Calculated properties

[GGA-PBEsol] Ir6La4O19 (I23): unit cell volume (58 atoms) = 729.1 Å³
[GGA-PBEsol] VCr2Sn (Fm-3m) (remark: doubtful): unit cell volume = 226.5 Å³, number of formula units Z = 4
[GFN1-xTB (tight binding)] WZ aluminium arsenide: unit cell volume = 86.75 Å³, number of atoms in the cell = 4
[r²SCAN] Rh4BaGe3 (P4/mmm): unit cell volume (8 atoms) = 151.2 Å³, volume per atom = 18.90 Å³
[SevenNet-l3i5+D3(BJ) (machine-learned potential)] As3SbSe2Te4 (R3m): unit cell volume (hexagonal axes) = 772.2 Å³, number of formula units Z = 3, volume per atom = 25.74 Å³
[r²SCAN+rVV10] VP2H8Br6 (I4/m): unit cell volume (Z = 2) = 594.3 Å³
[GGA-PBEsol] TiAg2NaF7 (Cm): unit cell volume (22 atoms) = 287.0 Å³
[GGA-PBEsol] CsCl-type iron rhodium: unit cell volume = 26.03 Å³, number of formula units Z = 1
[r²SCAN] Cu2BaO2 (I4_1/amd): unit cell volume (20 atoms) = 329.6 Å³
[r²SCAN] CuNbO3F (P-1): unit cell volume (Z = 2) = 149.9 Å³, volume per atom = 12.49 Å³
[r²SCAN+rVV10] MoKRbS4 (P2_1/m): unit cell volume (14 atoms) = 397.9 Å³
[GGA-PBE] Cs2TlGaCl3F3 (R3m): unit cell volume (hexagonal axes, 30 atoms) = 796.3 Å³, volume per atom = 26.54 Å³
[DFT-LDA] B2 RuTa (Pm-3m): unit cell volume = 30.31 Å³, number of formula units Z = 1, volume per atom = 15.16 Å³
[mBEEF] Mg4Au3Pb (R-3m): unit cell volume (hexagonal axes, Z = 3) = 448.7 Å³
[r²SCAN+rVV10] Ho2CaTe2Se2 (P2/m): unit cell volume = 210.8 Å³, number of formula units Z = 1
[r²SCAN] V2LaCP2 (P4/mmm): unit cell volume = 88.62 Å³, number of formula units Z = 1
[rev-vdW-DF2] MgPb3GeTe5 (R3m) (remark: doubtful: the cell isn't fully relaxed): unit cell volume (hexagonal axes) = 976.6 Å³, number of atoms in the cell = 30
[PBE+U] Ba2SmV2O7 (I4/mmm): unit cell volume (Z = 2) = 333.4 Å³
[vdW-DF3-opt2] Al3Ni2CoZr2Hf (Amm2): unit cell volume (18 atoms) = 279.5 Å³
[r²SCAN] YOBr (P4/nmm): unit cell volume = 126.6 Å³, number of formula units Z = 2
[r²SCAN] CaAg3Ga (I4mm): unit cell volume (Z = 2) = 209.8 Å³
[r²SCAN] LaBaLiTeO6 (R3): unit cell volume (hexagonal axes, 30 atoms) = 392.4 Å³
[revTPSS] Ga2Ta5Si (I4/mcm): unit cell volume (Z = 4) = 512.3 Å³
[r²SCAN] Mn2MgCa2As2O2 (R-3m): unit cell volume (hexagonal axes) = 432.3 Å³, number of atoms in the cell = 27